Simulation summary

crystal & space group & functional & remark & result \\
\hline
rock-salt ZrN & Fm-3m & PBE & - & conventional cell volume 96.96 Å³; number of formula units Z 4; volume per atom 12.12 Å³ \\
diamond-cubic Ge & - & HSE06 & - & cell volume 184.0 Å³; number of atoms in the cell 8 \\
AlGaMgSeS$_{2}$Te & P1 & LDA & - & volume of the unit cell 169.2 Å³; number of formula units Z 1 \\
Zn$_{5}$HgMg$_{2}$Te$_{8}$ & P3m1 & HISS & - & conventional cell volume 487.2 Å³; number of formula units Z 1 \\
Cs4TiF10 & C2 & r²SCAN & - & unit cell volume (Z = 2) 644.4 Å³; volume per atom 21.48 Å³ \\
TaZn7 & Fm-3m & OFR2 & - & volume of the conventional unit cell (Z = 4) 467.4 Å³; volume per atom 14.61 Å³ \\
AlZnCsF$_{6}$ & Imma & r²SCAN & - & unit cell volume (Z = 4) 519.5 Å³; volume per atom 14.43 Å³ \\
V$_{2}$AsP$_{7}$ & Cc & PBE & - & unit cell volume (40 atoms) 656.8 Å³ \\
Fe$_{3}$VN & Pm$\bar{3}$m & SevenNet-l3i5 (machine-learned potential) & - & conventional cell volume 50.80 Å³; number of formula units Z 1 \\
FeCo2B & Pnma & r²SCAN & - & unit cell volume (Z = 4) 152.2 Å³ \\
Ca6Tc2N6H & R-3 & r²SCAN & - & conventional cell volume (hexagonal axes, Z = 3) 664.2 Å³ \\
Zn$_{3}$CdSiO$_{6}$ & R3m & r²SCAN & - & volume of the conventional unit cell (hexagonal axes) 375.7 Å³; number of atoms in the cell 33 \\
Co$_{3}$Ta$_{4}$ & P6/mmm & MACE-MPA-0 (machine-learned potential) & - & unit cell volume 103.2 Å³; number of atoms in the cell 7; volume per atom 14.75 Å³ \\
SnBeS$_{2}$ & P$\bar{4}$m2 & PBEsol & - & unit cell volume (Z = 1) 83.64 Å³; volume per atom 20.91 Å³ \\
TiOBr & Pmmn & BLYP & it relaxed far from the starting structure & volume of the conventional unit cell 204.6 Å³; number of atoms in the cell 6; volume per atom 34.10 Å³ \\
Ca$_{3}$Sr$_{3}$Ge$_{10}$ & C2 & r²SCAN & - & cell volume V (32 atoms) 777.5 Å³ \\
LaAl$_{3}$B$_{4}$O$_{12}$ & R32 & HSE06 & - & cell volume V (hexagonal axes, 60 atoms) 558.0 Å³ \\
CoK$_{2}$F$_{5}$ & P4/mmm & r²SCAN & - & unit cell volume 127.2 Å³; number of atoms in the cell 8; volume per atom 15.90 Å³ \\
D022 Al$_{3}$Nb & - & LDA & - & unit-cell volume 122.9 Å³; number of atoms in the cell 8 \\
Cd$_{3}$MgTe$_{4}$ & Amm2 & PBEsol & - & unit cell volume 543.3 Å³; number of formula units Z 2 \\
PdPtFe$_{2}$ & P4/mmm & PET-OMat-S (machine-learned potential) & - & cell volume V (8 atoms) 104.3 Å³; volume per atom 13.04 Å³ \\
Ba2Zn6Si3 & P-62m & r²SCAN & - & cell volume V (Z = 1) 228.4 Å³; volume per atom 20.76 Å³ \\
WMoO$_{6}$ & P4mm & PBE & - & unit cell volume 115.5 Å³; number of atoms in the cell 8; volume per atom 14.44 Å³ \\
GaMg$_{2}$KO$_{4}$ & I$\bar{4}$2m & HSE06 & - & volume of the unit cell (16 atoms) 210.5 Å³ \\